First-principles data

Within r²SCAN, zeta-MnZn₁₃ is found to have a V_zz(Mn) of -4.18 ×10²¹ V/m², a η of the EFG at Mn of 0.13, a size of the Mn NMR quadrupolar coupling C_Q of 33.4 MHz and a highest pure quadrupole resonance frequency of manganese of 9.97 MHz.